First-principles data

Fe3P6O20 (C2221) by r2SCAN+U shifted to the HSE06 gap => refractive index at 589 nm (along a) 1.50, refractive index at 589 nm (along b) 1.61, refractive index at 589 nm (along c) 0.35
SmCuO3 (Pm-3m) by TM => formation energy -1.91 eV/atom
CsAgUTe3 (Cmcm) by r2SCAN+rVV10 => bulk over shear modulus 1.61, longitudinal sound speed 2.60 km/s, transverse sound speed 1.52 km/s, mean sound speed 1.68 km/s, Debye temperature 152 K, minimum lattice thermal conductivity 0.29 W/(m K)
Y3ZrO (Pm-3m) by DFT-r2SCAN => volume 22.7 Å³/atom
a-Ta0.7Y0.3O2.2/4H-SiC gate stack by dielectric-dependent PBE0 (remark: a learned potential made the glass) => calculated insulator gap 5.856 eV
Ca5Au4Mg (P4/mmm), +2.4% uniaxial strain along [001], other dimensions held by DFT-HSE06 => density of states within about 0.2 eV of the Fermi level 0.485 states/eV per atom
CdI2-type cobalt dioxide by r2SCAN+U+rVV10 and HSE06 => static dielectric constant 11.8
SrSn2As2 (R-3m) by HSE06 + spin-orbit coupling => undoped Seebeck coefficient with scattering by density of states (300 K) -5 μV/K, undoped Seebeck coefficient with scattering by density of states (600 K) 33 μV/K, undoped Seebeck coefficient with scattering by density of states (900 K) 40 μV/K
Rb3UNp3S8 (R-3m) by r2SCAN+rVV10 => formation energy -1.90 eV/atom
Au2SnTe (P21/m) by r2SCAN+rVV10 => formation energy -0.04 eV/atom
Ti2ReB2 (P4/mbm) by DFT-r2SCAN => interband ε2 (3 eV) 23, interband ε2 (5 eV) 12
TbBS3 (Pna21), at 300 K by DFT-r2SCAN => median free path (heat carriers) 37 nm, median speed (heat carriers) 2.6 km/s, median lifetime (heat carriers) 12 ps